Y₂NiAu₃Al₄ (space group P4̄m2, tetragonal)
functional: r²SCAN
remark: metallic, and in good metals electrons carry most of the heat
Pugh's ductility index (B/G): 2.98
speed of sound (longitudinal): 4.45 km/s
transverse wave speed cT: 2.14 km/s
mean acoustic wave velocity: 2.41 km/s
Debye temperature: 270 K
minimal lattice thermal conductivity (k_min): 0.69 W/(m·K)

Nb₃W(PO₄)₆ (space group R3, rhombohedral)
functional: r²SCAN+U
Pugh's ductility index (B/G): 1.62
speed of sound (longitudinal): 5.73 km/s
transverse wave speed cT: 3.34 km/s
mean acoustic wave velocity: 3.70 km/s
Debye temperature: 454 K
minimal lattice thermal conductivity (k_min): 1.2 W/(m·K)

Sc₄PSe₂S (space group P2/m, monoclinic)
functional: r²SCAN
remark: metallic, and in good metals electrons carry most of the heat
Pugh's ductility index (B/G): 1.57
speed of sound (longitudinal): 6.35 km/s
transverse wave speed cT: 3.72 km/s
mean acoustic wave velocity: 4.13 km/s
Debye temperature: 458 K
minimal lattice thermal conductivity (k_min): 1.1 W/(m·K)

Y₂Ni₄GaSi₃ (space group P4̄m2, tetragonal)
functional: r²SCAN
remark: metallic, and in good metals electrons carry most of the heat
Pugh's ductility index (B/G): 2.11
speed of sound (longitudinal): 6.12 km/s
transverse wave speed cT: 3.30 km/s
mean acoustic wave velocity: 3.68 km/s
Debye temperature: 445 K
minimal lattice thermal conductivity (k_min): 1.2 W/(m·K)